DFT results

formula & symmetry & method & V$_{zz}$(Bi) [×10²¹ V/m²] & magnitude of the Bi quadrupole coupling constant [MHz] & highest ν$_{NQR}$(Bi) [MHz] \\
\hline
BiIrF$_{8}$ & #11 & r2SCAN+rVV10 & 32.5 & 332 & 55.3 \\